Computed values

Within DFT (PBEsol), a (010) slab of ordered Hf₀.₅Zr₀.₅Si (Pmc2₁) (5.2 Å thick layer) is found to have a specific surface energy of 2.5 J m⁻².
the magnesium zinc sulfide MgZn₂S₃ (I-4m2) (in the unit cell of CdZn₂S₃) was studied in DFT (PBEsol), where its hole conductivity effective mass (directional harmonic mean) equals 0.449 mₑ.
Within r²SCAN+rVV10, AlBiSeCl₄ (I-4) is found to have a net magnetization of 0.0 μ_B/atom.
Within r²SCAN, of the electrons alone, at long wavelengths, LuBF₆ (P-42m) is found to have an index of refraction (n) of 1.407 and a birefringence Δn of 0.004.
Within HSE06, on the structure from r²SCAN, of the electrons alone, MgZn2P2 (P-3m1) is found to have a refractive index from the HSE06 hybrid functional of 3.183 and a birefringence Δn calculated with HSE06 of 0.003.
TiMn6Ir6 (Cmmm) was studied in r2SCAN meta-GGA, where its highest magnetic moment on any atom equals 3.68 μB, its spontaneous magnetization equals 0.00 T, its absolute spin polarisation at the Fermi level equals 0.0 % and its E(lowest non-FM order) − E(FM) equals -432 meV per magnetic atom.
Within r2SCAN meta-GGA, PrBO3 (Pnma) is found to have a mean atomic volume of 12 Å^3/atom.
the cesium magnesium iron sulfide CsMgFeS₃ (Cmcm) was studied in r²SCAN linear response, where its magnon velocity from linear response equals 47.8 km/s.
Within r²SCAN+U+rVV10, Mn₂OCl₂ (I-4m2) is found to have a highest magnetic moment on any atom of 4.01 μB, a spontaneous magnetization of 0.00 T and an E(lowest non-FM order) − E(FM) of -126 meV per magnetic atom.
Within DFT (PBE), Ca3GeP (Pm-3m) is found to have a D(E) averaged from about 0.2 eV below to about 0.2 eV above EF of 0.919 states/eV per atom.
the sodium calcium niobium sulfide NaCa₄Nb₃S₁₂ (P2₁/c) (gap: HSE06, wavelength: 589, thickness: 500) was studied in r2SCAN meta-GGA, where its theoretical Kane energy EP of the lowest direct interband transition equals 0.13 eV.
Within DFT (PBE), MgAuSn (Pnma) is found to have a net magnetization of 0.0 μ_B/atom.
Within PBE+D3(BJ), a 2D sheet of bismoclite (BiOCl) (1L nanosheet) is found to have an energy of cleavage of 0.4 J m⁻².
Within r2SCAN meta-GGA, Rb₂ZrB₂O₆ (R-3m) is found to have a net magnetization of 0.0 μ_B/atom.
Within r²SCAN+rVV10, the potassium selenide K₂Se₃ (Cmc2₁) is found to have a lowest zone-center optical phonon frequency of 53 cm⁻¹ and a frequency of the highest optical mode at the Γ point (LO–TO splitting included) of 252 cm⁻¹.
Within r²SCAN+rVV10 with independent particles and HSE06's gap, Rb₂TeI₂Cl₄ (P-1) (gap: HSE06, wavelength: 589, thickness: 500) is found to have an ε∞ (IPA) of 4.73.